Computed values

With r2SCAN0, we obtain for GeMg2O4 (space group Fd-3m) a unit cell volume of 549.4 Å³, a number of formula units Z of 8 and a volume per atom of 9.810 Å³.
With vdW-DF-C09, we obtain for ordered CuIn0.5Ga0.5O2 (space group P-3m1) a unit cell volume of 99.77 Å³ and a number of atoms in the cell of 8.
With r2SCAN+D4, we obtain for Bi2OSe2 (space group P4/nmm) a unit cell volume (Z = 2) of 239.6 Å³.
Calculations on ordered SnS0.25Se0.5Te0.25 (space group C2/m) with DFT-r2SCAN yield a unit cell volume (16 atoms) of 443.9 Å³ and a volume per atom of 27.74 Å³.
Calculations on TiTaMo4 (space group F-43m) with DFT-r2SCAN yield a unit cell volume of 405.9 Å³ and a number of atoms in the cell of 24.
Calculations on CaWO4 (space group I41/a) with DFT-r2SCAN yield a unit cell volume of 314.1 Å³ and a number of formula units Z of 4.
With DFT-r2SCAN, we obtain for Hf2Pd3Zn (space group P-3m1) a unit cell volume of 101.1 Å³, a number of formula units Z of 1 and a volume per atom of 16.85 Å³.
Calculations on AlGaN2 (space group P3m1) with PET-OMat-S (machine-learned potential) yield a unit cell volume of 44.74 Å³ and a number of formula units Z of 1.
Calculations on SbTe2 (space group C2/m) with r2SCAN+D4 yield a unit cell volume (Z = 4) of 404.5 Å³ and a volume per atom of 33.71 Å³.
With DFT-r2SCAN, we obtain for Al4CdSr (space group Cmmm) a unit cell volume (12 atoms) of 270.8 Å³.
Calculations on TaSi (space group P213) with DFT-r2SCAN yield a unit cell volume (Z = 4) of 126.5 Å³.
With DFT-HSE06, we obtain for colquiriite-type LiCaVF6 (space group P-31c) a unit cell volume of 226.4 Å³ and a number of atoms in the cell of 18.
Calculations on BiCl6NS2 (space group Immm) with PET-OMAD-S+D3(BJ) (machine-learned potential) yield a unit cell volume of 486.3 Å³ and a number of atoms in the cell of 20.
Calculations on Bi4Fe6O15 (space group R3m) with r2SCAN+rVV10 yield a unit cell volume (hexagonal axes, 75 atoms) of 1143 Å³.
With DFT-PBEsol, we obtain for NaO6ScSe2 (space group Pnma) a unit cell volume of 569.7 Å³, a number of formula units Z of 4 and a volume per atom of 14.24 Å³.
With DFT-HSE06, we obtain for Ga2GeSn3Y4 (space group Cm) a unit cell volume of 490.2 Å³ and a number of formula units Z of 2.
With DFT-PBE, we obtain for Sr(NO3)2 (space group Pa-3) a unit cell volume (Z = 4) of 497.5 Å³.
With MACE-MPA-0 (machine-learned potential), we obtain for Au2Pd2SbSn (space group Pmm2) (remark: doubtful: it relaxed to a cell whose proportions differ from the given one's by over 8%) a unit cell volume of 265.5 Å³ and a number of atoms in the cell of 12.
With DFT-HSE06, we obtain for AgSc (space group Cmcm) a unit cell volume of 165.4 Å³ and a number of atoms in the cell of 8.
With DFT-PBEsol, we obtain for Ga2Al2NSb3 (space group R3m) a unit cell volume (hexagonal axes) of 584.1 Å³ and a number of atoms in the cell of 24.
With DFT-PBE, we obtain for AlFeNiPt (space group F-43m) a unit cell volume (16 atoms) of 212.9 Å³.
Calculations on Heusler Fe2SnV with RPBE yield a unit cell volume of 224.5 Å³ and a number of formula units Z of 4.
Calculations on CaPt2Al9 (space group I41/amd) with DFT-r2SCAN yield a unit cell volume of 811.7 Å³ and a number of formula units Z of 4.
Calculations on Th3P4-type La3Te4 with vdW-DF2 yield a unit cell volume of 1013 Å³ and a number of atoms in the cell of 28.
With DFT-r2SCAN, we obtain for CHf2 (space group P-3m1) a unit cell volume (Z = 1) of 49.38 Å³.
With DFT-r2SCAN, we obtain for SSe7Sn4 (space group P1) a unit cell volume of 383.8 Å³ and a number of formula units Z of 1.
With DFT-PBE, we obtain for B2FeNi (space group Pmc2_1) a unit cell volume of 63.12 Å³ and a number of atoms in the cell of 8.
Calculations on Au2InSr (space group R-3m) with SOGGA11 yield a unit cell volume (hexagonal axes) of 331.7 Å³ and a number of formula units Z of 3.
Calculations on SiSn (space group I2_12_12_1) with DFT-r2SCAN yield a unit cell volume of 429.5 Å³, a number of formula units Z of 8 and a volume per atom of 26.84 Å³.
With DFT (LDA), we obtain for rock-salt CdS (space group Fm-3m) a unit cell volume (8 atoms) of 153.9 Å³ and a volume per atom of 19.24 Å³.
Calculations on GeSi5 (space group P-3m1) with DFT-PBEsol yield a unit cell volume (Z = 2) of 246.7 Å³ and a volume per atom of 20.56 Å³.
Calculations on BaCaIrH5 (space group P4mm) with DFT-r2SCAN yield a unit cell volume of 222.7 Å³ and a number of atoms in the cell of 16.